{"compound": "RuAgP", "space_group": "#216", "method": "r²SCAN", "volume of the unit cell (Z = 4) [Å³]": 184.9, "volume per atom [Å³]": 15.41}
{"compound": "AgZnAsO4", "space_group": "#82", "method": "GGA-PBEsol", "cell volume V (Z = 2) [Å³]": 203.2}
{"compound": "NbZn2Si", "space_group": "#123", "method": "SevenNet-l3i5 (machine-learned potential)", "remark": "doubtful: it relaxed to a cell whose proportions differ from the given one's by over 8%", "unit cell volume [Å³]": 60.98, "number of formula units Z": 1}
{"compound": "Cs2ScBiTe4", "space_group": "#10", "method": "PET-MAD-S 1.6 (machine-learned potential)", "cell volume V (Z = 1) [Å³]": 310.2, "volume per atom [Å³]": 38.78}
{"compound": "GdNiB5O10", "space_group": "P21/c", "method": "r2SCAN+U", "unit cell volume [Å³]": 608.6, "number of formula units Z": 4}
{"compound": "NaLiTi3O7", "space_group": "Fmmm", "method": "r²SCAN", "volume of the unit cell [Å³]": 1055, "number of formula units Z": 8}
{"compound": "Ba2ScZrO6", "space_group": "#225", "method": "PET-OMAD-S (machine-learned potential)", "cell volume V [Å³]": 579.8, "number of formula units Z": 4}
{"compound": "IrPdSi2", "space_group": "#31", "method": "SevenNet-0 (machine-learned potential)", "remark": "doubtful: it relaxed to a cell whose proportions differ from the given one's by over 8%", "volume of the unit cell [Å³]": 117.8, "number of atoms in the cell": 8, "volume per atom [Å³]": 14.73}
{"compound": "Cs4HgBi2", "space_group": "R-3m", "method": "r2SCAN+rVV10", "cell volume V (hexagonal axes) [Å³]": 1169, "number of atoms in the cell": 21}
{"compound": "LaIr3Si2", "space_group": "#191", "method": "GGA-PBEsol", "unit cell volume [Å³]": 99.52, "number of atoms in the cell": 6}
{"compound": "Ti3Ru3IrPt2Sn3", "space_group": "#44", "method": "HSEsol", "conventional cell volume [Å³]": 366.2, "number of formula units Z": 2}
{"compound": "rocksalt titanium monocarbide", "method": "PET-OMat-S (machine-learned potential)", "unit-cell volume [Å³]": 81.60, "number of atoms in the cell": 8}
{"compound": "HfPdCuIn", "space_group": "#44", "method": "GGA-PBEsol", "volume of the conventional unit cell (8 atoms) [Å³]": 132.3, "volume per atom [Å³]": 16.53}
{"compound": "Li8TiO6", "space_group": "#185", "method": "r²SCAN", "unit cell volume (Z = 2) [Å³]": 283.2}
{"compound": "rutile (titania)", "method": "r²SCAN", "cell volume V [Å³]": 62.70, "number of formula units Z": 2}
{"compound": "C15 LuRh2", "space_group": "Fd-3m", "method": "HSE", "volume of the conventional unit cell (24 atoms) [Å³]": 406.6}
{"compound": "Ga5PAs4", "space_group": "Cm", "method": "GFN1-xTB (tight binding)", "volume of the unit cell (20 atoms) [Å³]": 473.7, "volume per atom [Å³]": 23.68}
{"compound": "Ga2Al4As2PSb3", "space_group": "#6", "method": "r2SCAN+D3(BJ)", "unit-cell volume (Z = 1) [Å³]": 301.9}
{"compound": "In2GaSb3", "space_group": "#44", "method": "DFT-LDA", "unit cell volume (Z = 2) [Å³]": 379.7, "volume per atom [Å³]": 31.64}
{"compound": "aluminium selenide", "space_group": "#9", "method": "r2SCAN+rVV10", "unit cell volume (Z = 4) [Å³]": 496.0, "volume per atom [Å³]": 24.80}
{"compound": "Na8SO3", "space_group": "#221", "method": "GGA-PBE", "unit-cell volume [Å³]": 201.7, "number of formula units Z": 1}
{"compound": "C54 titanium disilicide", "method": "GGA-PBE", "unit cell volume [Å³]": 340.1, "number of atoms in the cell": 24}
{"compound": "ZrV15P64", "space_group": "#5", "method": "r²SCAN", "unit-cell volume (Z = 2) [Å³]": 2678, "volume per atom [Å³]": 16.74}
{"compound": "Ba2InTaO6", "space_group": "P4/mmm", "method": "GGA-PBE", "unit cell volume (10 atoms) [Å³]": 149.2, "volume per atom [Å³]": 14.92}
{"compound": "Mo2W7", "space_group": "#164", "method": "EAM (force field)", "unit-cell volume [Å³]": 143.0, "number of formula units Z": 1}
{"compound": "Cd4ZnSe2S2Te", "space_group": "C2", "method": "SevenNet-0 (machine-learned potential)", "unit cell volume [Å³]": 1126, "number of atoms in the cell": 40, "volume per atom [Å³]": 28.14}
{"compound": "CaAl2P2", "space_group": "#194", "method": "GGA-PBEsol", "cell volume (10 atoms) [Å³]": 209.6, "volume per atom [Å³]": 20.96}
{"compound": "ordered Au4Si0.5Ge0.5O4", "space_group": "#81", "method": "r²SCAN", "cell volume V (18 atoms) [Å³]": 275.4}
{"compound": "magnesium chromate(VI)", "space_group": "#141", "method": "GGA-PBEsol", "volume of the conventional unit cell [Å³]": 268.5, "number of formula units Z": 4, "volume per atom [Å³]": 11.19}
{"compound": "Ti2Mo2S5Se3", "space_group": "#8", "method": "rev-vdW-DF2", "conventional cell volume [Å³]": 458.1, "number of formula units Z": 2}
{"compound": "MgAg2In2", "space_group": "#164", "method": "r²SCAN", "unit cell volume [Å³]": 106.4, "number of atoms in the cell": 5}
{"compound": "LaCuMgS3", "space_group": "#63", "method": "r²SCAN", "unit cell volume (Z = 4) [Å³]": 463.4}